With r²SCAN, we obtain for rhombohedral Sr2Mn2Cu15 (R-3m) a maximum spin moment within an atomic sphere of 3.80 μB.

With r²SCAN+U, we obtain for BiNiSc2O6 (R3) a maximum spin moment within an atomic sphere of 1.69 μB.

Calculations on tetragonal La2FeAuC (P4/mmm) with r²SCAN yield a maximum spin moment within an atomic sphere of 2.11 μB.

With r²SCAN, we obtain for tetragonal FeIrAl2 (P4/mmm) a maximum spin moment within an atomic sphere of 2.13 μB.

Calculations on hexagonal CeRhPb (P-62m) with r²SCAN yield a maximum spin moment within an atomic sphere of 0.80 μB.

Calculations on orthorhombic Sc3Mn2Si3 (Cmcm) with r²SCAN yield a maximum spin moment within an atomic sphere of 3.13 μB and an energy of the most stable non-altermagnetic spin configuration with respect to the most stable altermagnetic one of -93 meV per magnetic atom.

With r²SCAN+U, we obtain for orthorhombic NH4Cu(HSeO3)2Cl (Pnma) a maximum spin moment within an atomic sphere of 0.72 μB, an avg. spin splitting (VBM − 1 eV to VBM) of 0.007 eV, an average spin splitting in the lowest 1 eV of unoccupied states of 0.001 eV and an energy of the most stable non-altermagnetic spin configuration with respect to the most stable altermagnetic one of 0.0 meV per magnetic atom.

With r²SCAN, we obtain for orthorhombic TaCoPd (Cmcm) a maximum spin moment within an atomic sphere of 1.32 μB.

Calculations on thortveitite-type Cu2As2O7 with r²SCAN+U yield a maximum spin moment within an atomic sphere of 0.74 μB.

With r²SCAN, we obtain for orthorhombic LiO2 (Pbca) a maximum spin moment within an atomic sphere of 0.30 μB, an avg. spin splitting (VBM − 1 eV to VBM) of 0.014 eV and an average spin splitting in the lowest 1 eV of unoccupied states of 0.018 eV.

With r²SCAN+U+rVV10, we obtain for NaIn2VCl6 (Pnnm) a maximum spin moment within an atomic sphere of 1.74 μB and an energy of the most stable non-altermagnetic spin configuration with respect to the most stable altermagnetic one of -0.9 meV per magnetic atom.

Calculations on monoclinic LiSrGdSe3 (C2/m) with r²SCAN+rVV10 yield a maximum spin moment within an atomic sphere of 6.98 μB.